First-principles data

Crystal  Space group  Case  Theory  Remark  Result  experiment
ZrCoP  Pnma, #62  -  r²SCAN+SOC  The undoped crystal's own electrons and holes change the coefficient by 10 μV/K or more up to 10²¹ per cm³ at 300 K, up to 10²¹ at 600 K and up to 10²¹ at 900 K, and the second set's often at heavier doping and lower temperature too. Those values, of which some even have their sign reversed, hang on the overlap, and on giving electrons and holes the same relaxation time. r2SCAN can close a real gap. HSE06 gives these bands no gap  undoped conductivity over relaxation time (300 K) 20 ×10¹⁸ per Ω m s; undoped conductivity over relaxation time (600 K) 26 ×10¹⁸ per Ω m s; undoped conductivity over relaxation time (900 K) 33 ×10¹⁸ per Ω m s  -
MgVO₃  Cmcm, #63  T = 600 K  r²SCAN+U  -  median free path (heat carriers) 17 nm; median speed (heat carriers) 3.9 km/s; median lifetime (heat carriers) 4.4 ps  -
Lu₂CdSe₄  Fd-3m, #227  -  r²SCAN  -  density 6.68 g/cm³; energy above competing phases -6 meV/atom; cohesive energy 4.55 eV/atom  density = 6.7 g/cm³ (spinel)
Ni6Cu3Sn2Sb  P-3m1  -  r²SCAN  -  calculated band gap 0.0 eV  -